Calculated properties

With PET-OMAD-S (machine-learned potential), we obtain for TaTiC2 (R-3m) a lowest optical phonon at the zone centre (negative if imaginary) of 184.2 cm⁻¹, a mean linear thermal expansion coefficient at 300 K of 7.256 10⁻⁶/K, a thermal expansion coefficient across the c axis at 300 K of 7.366 10⁻⁶/K, a thermal expansion coefficient along the c axis at 300 K of 7.037 10⁻⁶/K, a mean Grüneisen parameter at 300 K of 2.002 and a heat capacity at constant pressure at 300 K of 72.20 J/(mol K).

With DFT-PBEsol, we obtain for cubic CuAl3 intermetallic (Pm-3m, No. 221) a lowest optical phonon at the zone centre (negative if imaginary) of 114.3 cm⁻¹, a mean linear thermal expansion coefficient at 300 K of 20.92 10⁻⁶/K, a mean Grüneisen parameter at 300 K of 2.426, a heat capacity at constant pressure at 300 K of 96.80 J/(mol K) and an entropy at 298.15 K of 124.48 J/(mol K).

Calculations on trigonal In2PAs (P3m1, No. 156) with DFT-PBEsol yield a lowest optical phonon at the zone centre (negative if imaginary) of 45.07 cm⁻¹, a mean linear thermal expansion coefficient at 300 K of 4.506 10⁻⁶/K, a thermal expansion coefficient across the c axis at 300 K of 4.321 10⁻⁶/K, a thermal expansion coefficient along the c axis at 300 K of 4.877 10⁻⁶/K, a mean Grüneisen parameter at 300 K of 0.567 and a heat capacity at constant pressure at 300 K of 93.16 J/(mol K).

Experiment gives CuGaTe2 (I-42d) a linear thermal expansion coefficient of 6.9 10⁻⁶/K (chalcopyrite, 300 K). Calculations on chalcopyrite CuGaTe2 with PET-OMAD-S (machine-learned potential) yield a lowest optical phonon at the zone centre (negative if imaginary) of 50.01 cm⁻¹, a mean linear thermal expansion coefficient at 300 K of 8.458 10⁻⁶/K, a mean Grüneisen parameter at 300 K of 0.912, a heat capacity at constant pressure at 300 K of 96.60 J/(mol K) and an entropy at 298.15 K of 164.08 J/(mol K).